First-principles data

With LDA, we obtain for AlGaSb2 in R3m, no. 160 a cell volume V (hexagonal axes) of 336.9 Å³ and a number of formula units Z of 3.
With PET-OMat-S (machine-learned potential), we obtain for Al2GaScN4 in Pmm2, no. 25 a volume of the unit cell of 95.00 Å³, a number of formula units Z of 1 and a volume per atom of 11.87 Å³.
With MS2, we obtain for ZnNa2Ge2Se6 in I4/mcm, no. 140 a unit-cell volume of 1146 Å³ and a number of atoms in the cell of 44.
With r²SCAN+U, we obtain for TiMnCa2O5 in Ima2, no. 46 a cell volume of 457.6 Å³, a number of atoms in the cell of 36 and a volume per atom of 12.71 Å³.
Calculations on UBaN3 in Pm-3m, no. 221 with PBE yield a volume of the unit cell of 81.75 Å³ and a number of formula units Z of 1.
Calculations on ZrVFe in Amm2 with PBE yield a cell volume V of 367.4 Å³ and a number of formula units Z of 8.
With PBEsol, we obtain for NbW2Si6 in C2/m, no. 12 a volume of the unit cell of 249.0 Å³ and a number of formula units Z of 2.
Calculations on B1 KI with revPBE+D3 yield a volume of the conventional unit cell of 348.6 Å³, a number of atoms in the cell of 8 and a volume per atom of 43.58 Å³.